Sr2In2Ga in C2/m
functional: r2SCAN
electrons per atom (filled shells, In 5s): 1.3
band centre from the Fermi level (filled shells, In 5s): -5.31 eV
electrons per atom (filled shells, In 5p): 2.6
band centre from the Fermi level (filled shells, In 5p): -1.75 eV
electrons per atom (filled shells, Ga 4s): 1.2
band centre from the Fermi level (filled shells, Ga 4s): -6.23 eV

monoclinic hafnium oxide in P2_1/c, interstitial Ag diffusion, q = +1
functional: r2SCAN
migration barrier (in all three dimensions): 2.57 eV

VMo2Mn5B2 in P4/mbm
functional: r2SCAN
electrons per atom (filled shells, B 2p): 2.7
band centre from the Fermi level (filled shells, B 2p): -4.15 eV

monoclinic In7GaBi4 in C2/m
functional: r2SCAN+rVV10
reflectance (450 nm): 67 %
reflectance (550 nm): 68 %
reflectance (633 nm): 71 %
reflectance (650 nm): 71 %